{"compound": "Sc–Y–O glass (20 at.% Sc, 20 at.% Y and 60 at.% O)", "method": "r2SCAN+rVV10", "remark": "a learned potential made the glass; this method failed its lab check; its conductivities tend to be low", "thermal conductivity at 100 K from Allen-Feldman theory [W/m·K]": 0.513, "thermal conductivity at 150 K from Allen-Feldman theory [W/m·K]": 0.725, "thermal conductivity at 200 K from Allen-Feldman theory [W/m·K]": 0.869, "thermal conductivity at 250 K from Allen-Feldman theory [W/m·K]": 0.965, "thermal conductivity at 400 K from Allen-Feldman theory [W/m·K]": 1.11, "thermal conductivity at 500 K from Allen-Feldman theory [W/m·K]": 1.15}
{"compound": "Nb2 Pd5 Pt5", "space_group": "C2/m", "method": "r2SCAN meta-GGA", "ε′(633 nm)": 0.52, "dielectric loss factor ε″ at 633 nm wavelength": 37}
{"compound": "Br2 F2 Ta1", "space_group": "Immm", "method": "r2SCAN+rVV10", "bulk modulus K [GPa]": 21}
{"compound": "indium monosulfide", "space_group": "P63/mmc", "system": "under 8 GPa", "method": "HSE06+D3", "remark": "doubtful", "m_e* [m_e]": 0.44, "experiment": "InS (orthorhombic, Pnnm) at ambient pressure: electron mass = 0.4 m_e"}
{"compound": "chalcopyrite copper gallium diselenide", "system": "(111) face", "method": "r2SCAN meta-GGA", "remark": "may be polar", "surface energy σ [J m-2]": 0.6}
{"compound": "Cu1 Pt4 Sn1", "space_group": "C2/m", "method": "r2SCAN meta-GGA", "Bader volume averaged over Pt sites [Å3]": 17.4, "Bader volume averaged over Cu sites [Å3]": 10.6, "Bader volume averaged over Sn sites [Å3]": 13.2}
{"compound": "Ag1 B1 S1 Se1", "space_group": "I212121", "method": "PET-OMat-S (machine-learned potential)", "θ_D from the mean sound velocity [K]": 292.2}
{"compound": "La1 Nb2 O8 Y1", "space_group": "I-4", "method": "HSE06 hybrid DFT", "volume per atom [A^3/atom]": 13}